Calculated properties

r2SCAN+rVV10 run on MoWTeSeS2 [P3m1, trigonal] finished: mean W on-site force constant = 342 N/m, mean Mo on-site force constant = 355 N/m, mean Te on-site force constant = 201 N/m, mean Se on-site force constant = 192 N/m, mean S on-site force constant = 196 N/m
r2SCAN+rVV10 run on Mg2Ba3Sb4 [C2/m, monoclinic] finished: mean Ba on-site force constant = 54 N/m, mean Mg on-site force constant = 66 N/m, mean Sb on-site force constant = 78 N/m
r²SCAN run on Bi2PrO4Br [P4/mmm, tetragonal] finished: mean Pr on-site force constant = 203 N/m, mean Bi on-site force constant = 194 N/m, mean O on-site force constant = 142 N/m, mean Br on-site force constant = 31 N/m
r²SCAN run on GaTi2C MAX phase finished: mean Ti on-site force constant = 254 N/m, mean Ga on-site force constant = 82 N/m, mean C on-site force constant = 269 N/m
r²SCAN run on gallium orthotantalate [Pna21, orthorhombic] finished: mean Ga on-site force constant = 250 N/m, mean Ta on-site force constant = 505 N/m, mean O on-site force constant = 244 N/m
r2SCAN+rVV10 run on Bi2AlGa [R3m, rhombohedral] finished: mean Ga on-site force constant = 108 N/m, mean Al on-site force constant = 115 N/m, mean Bi on-site force constant = 127 N/m
r²SCAN run on Hg2AgBS4 [Pmn21, orthorhombic] finished: mean Ag on-site force constant = 41 N/m, mean Hg on-site force constant = 69 N/m, mean B on-site force constant = 205 N/m, mean S on-site force constant = 155 N/m
r²SCAN run on Ta2RuO7F [Cmmm, orthorhombic] finished: mean Ru on-site force constant = 490 N/m, mean Ta on-site force constant = 470 N/m, mean O on-site force constant = 244 N/m, mean F on-site force constant = 142 N/m
r²SCAN run on In4CaSrO8 [R3m, rhombohedral] finished: mean Sr on-site force constant = 192 N/m, mean Ca on-site force constant = 172 N/m, mean In on-site force constant = 240 N/m, mean O on-site force constant = 164 N/m
r²SCAN run on johachidolite AlCaB3O7 finished: mean Ca on-site force constant = 90 N/m, mean Al on-site force constant = 346 N/m, mean B on-site force constant = 521 N/m, mean O on-site force constant = 388 N/m
r²SCAN run on rubidium cyanamide [C2/m, monoclinic] finished: mean Rb on-site force constant = 38 N/m, mean C on-site force constant = 821 N/m, mean N on-site force constant = 436 N/m
r2SCAN+U run on CoNiMgF6 [P-31c, trigonal] finished: mean Mg on-site force constant = 203 N/m, mean Ni on-site force constant = 204 N/m, mean Co on-site force constant = 222 N/m, mean F on-site force constant = 124 N/m
r2SCAN+rVV10 run on MgZnTe2 [P3m1] finished: mean Mg on-site force constant = 89 N/m, mean Zn on-site force constant = 74 N/m, mean Te on-site force constant = 107 N/m
r2SCAN+rVV10 run on Sb2OSe2 [C2/m, monoclinic] finished: mean Sb on-site force constant = 153 N/m, mean O on-site force constant = 184 N/m, mean Se on-site force constant = 92 N/m
r²SCAN run on β-trisilicon tetranitride finished: mean Si on-site force constant = 581 N/m, mean N on-site force constant = 460 N/m
r²SCAN run on HfCr3Cu2Se8 [R-3m, rhombohedral] finished: mean Cu on-site force constant = 80 N/m, mean Cr on-site force constant = 144 N/m, mean Hf on-site force constant = 143 N/m, mean Se on-site force constant = 133 N/m
r2SCAN+U run on CoMg2F6 [R3, rhombohedral] finished: mean Mg on-site force constant = 198 N/m, mean Co on-site force constant = 214 N/m, mean F on-site force constant = 122 N/m
r²SCAN run on trithallium phosphate [P63, hexagonal] finished: mean Tl on-site force constant = 54 N/m, mean P on-site force constant = 917 N/m, mean O on-site force constant = 282 N/m
r2SCAN+U run on FeBiSbO6 [P312, trigonal] finished: mean Bi on-site force constant = 171 N/m, mean Fe on-site force constant = 256 N/m, mean Sb on-site force constant = 507 N/m, mean O on-site force constant = 172 N/m
r2SCAN+U run on CoCsF3 [C2/m, monoclinic] finished: mean Cs on-site force constant = 43 N/m, mean Co on-site force constant = 199 N/m, mean F on-site force constant = 83 N/m
r²SCAN run on K4Mo2O6S2·3H2O [C2/c, monoclinic] finished: mean K on-site force constant = 36 N/m, mean Mo on-site force constant = 881 N/m, mean O on-site force constant = 345 N/m, mean H on-site force constant = 265 N/m, mean S on-site force constant = 133 N/m
r2SCAN+U run on CrB2F8 [C2/c, monoclinic] finished: mean Cr on-site force constant = 196 N/m, mean B on-site force constant = 589 N/m, mean F on-site force constant = 231 N/m
r²SCAN run on olivine-type SnMg2S4 finished: mean Mg on-site force constant = 73 N/m, mean Sn on-site force constant = 254 N/m, mean S on-site force constant = 125 N/m
r2SCAN+U run on CsMnF4 [P4/n] finished: mean Cs on-site force constant = 34 N/m, mean Mn on-site force constant = 413 N/m, mean F on-site force constant = 112 N/m
r²SCAN run on SrMg2F6 [P-31m] finished: mean Sr on-site force constant = 124 N/m, mean Mg on-site force constant = 213 N/m, mean F on-site force constant = 110 N/m
r²SCAN run on Ba3BP3O12 [Ibca, orthorhombic] finished: mean Ba on-site force constant = 91 N/m, mean B on-site force constant = 522 N/m, mean P on-site force constant = 1025 N/m, mean O on-site force constant = 356 N/m
r²SCAN run on V3GeC [Cmcm] finished: mean V on-site force constant = 218 N/m, mean Ge on-site force constant = 210 N/m, mean C on-site force constant = 282 N/m
r2SCAN+rVV10 run on CoEr6Br10 [P-1, triclinic] finished: mean Er on-site force constant = 130 N/m, mean Co on-site force constant = 227 N/m, mean Br on-site force constant = 60 N/m
r2SCAN+U run on WTaCa2O6 [P21/c, monoclinic] finished: mean Ca on-site force constant = 117 N/m, mean Ta on-site force constant = 502 N/m, mean W on-site force constant = 400 N/m, mean O on-site force constant = 203 N/m
r²SCAN run on Tb2O3 [Ia-3] finished: mean Tb on-site force constant = 251 N/m, mean O on-site force constant = 166 N/m
r²SCAN run on 3R delafossite CuYO2 finished: mean Y on-site force constant = 217 N/m, mean Cu on-site force constant = 182 N/m, mean O on-site force constant = 200 N/m
r²SCAN run on BiAgSCl2 [Cmcm, orthorhombic] finished: mean Ag on-site force constant = 53 N/m, mean Bi on-site force constant = 96 N/m, mean S on-site force constant = 127 N/m, mean Cl on-site force constant = 47 N/m